Formula	Symmetry	Case	Theory	Result
MgCu$_{2}$SiS$_{2}$Se$_{2}$	Fmm2	-	DFT-PBEsol	lowest zone-center optical phonon frequency (negative if imaginary) 57.22 cm-1; isotropically averaged linear thermal expansion coefficient (TEC) at room temperature 6.516 ×10⁻⁶ K⁻¹; Grüneisen γ(300 K) 0.778; C$_{p}$ at room temperature 180.08 J/(mol K); standard entropy at 298.15 K 247.60 J/(mol K)
cesium actinium fluoride (Cs$_{2}$AcF$_{6}$)	P-62m	-	DFT-r2SCAN	distance to the convex hull 71 meV/atom; atomization energy per atom 4.42 eV per atom; N(E$_{F}$) 1.20 per eV per atom; bare linear specific-heat coefficient γ$_{b}$ 25.56 mJ/(mol K²); D$_{calc}$ 5.39 g cm⁻³; formation energy per atom including spin-orbit coupling -3.298 eV per atom
NiSeS	P2$_{1}$3	(001) facet, 11.3 Å slab	PBEsol+DMFT	γ$_{el}$ 10.911 mJ/(mol K²)
zirconium carbide (Zr$_{3}$C$_{2}$)	P-3m1	-	DFT-r2SCAN	distance to the convex hull 39 meV/atom; atomization energy per atom 7.31 eV per atom; N(E$_{F}$) 0.38 per eV per atom; bare linear specific-heat coefficient γ$_{b}$ 4.45 mJ/(mol K²); D$_{calc}$ 6.28 g cm⁻³